fluorite-type CoSi2, gap: HSE06 by r2SCAN, with independent particles → thickness giving an optical density (OD) of 3 at a wavelength of 193 nm 33 nm, 193 nm refractive index (RI) of the film 2.76, 193 nm k value of the film 3.03